DFT results

r2SCAN-L gives ZnAgZr (space group P-6m2) a cell volume (Z = 1) of 53.74 Å³ and a volume per atom of 17.91 Å³.
r2SCAN+U predicts that MnNiCuO4 (space group P4_322) has a conventional cell volume (28 atoms) of 282.5 Å³.
r2SCAN predicts that BiInCs2I6 (space group R-3) has a volume of the conventional unit cell (hexagonal axes) of 1482 Å³, a number of atoms in the cell of 30 and a volume per atom of 49.41 Å³.
SevenNet-0 (machine-learned potential) gives α-ThSiO4 a unit-cell volume of 328.8 Å³ and a number of formula units Z of 4.
r2SCAN0 gives MgBa2F6 (space group P-3m1) a unit cell volume (9 atoms) of 126.6 Å³.
PBEsol gives VNb4TaC3 (space group Cm) a unit cell volume of 238.8 Å³ and a number of formula units Z of 2.
r2SCAN gives Zn2Ni3Tm6 (space group I4/mmm) a volume of the unit cell of 444.2 Å³ and a number of atoms in the cell of 22.
PET-OMat-S (machine-learned potential) gives MnAu6Ag2 (space group C2/m) a unit cell volume (18 atoms) of 315.9 Å³ and a volume per atom of 17.55 Å³.
SCAN predicts that CrAl2 (space group P6/mmm) has a cell volume V (3 atoms) of 40.29 Å³.
MS2 predicts that P2Se5 (space group P21/c) has a cell volume V of 821.8 Å³ and a number of formula units Z of 4.
revPBE+D3(BJ) gives Se (space group Pbam) a volume of the conventional unit cell of 86.00 Å³, a number of atoms in the cell of 4 and a volume per atom of 21.50 Å³.
PET-OMat-S (machine-learned potential) predicts that AlZr2HfC (space group Cmc2_1) has a unit-cell volume of 357.0 Å³ and a number of atoms in the cell of 20.